When orthorhombic AuBr3CsRb3 [#38] is calculated with r2SCAN+D4, the frequency of the highest optical mode at Γ in the computed cell is 94.63 cm^-1 and the excess enthalpy over a mechanical mixture of Cmmm Cs4AuBr3 and Cmmm Rb4AuBr3 is 3.582 meV per atom.
When orthorhombic As3Ga3NSb [#38] (at the lattice parameters of Ga3AlNAs3) is calculated with r²SCAN, the softest optical mode frequency at q = 0 (negative if unstable) is 41.73 cm^-1.